[r²SCAN+U] Ba2PaWO6 [Fm-3m]: highest O NQR frequency = 0.219 MHz
[r2SCAN] LiYCu2P2 [P-3m1, No. 164]: highest Cu NQR frequency = 9.62 MHz, EFG tensor eigenvalue Vzz for P = -0.17 ×10²¹ V/m², EFG asymmetry (P) = 0.00
[r2SCAN] K2CuRhCl6 [Fm-3m, No. 225]: highest Cl NQR frequency = 21.2 MHz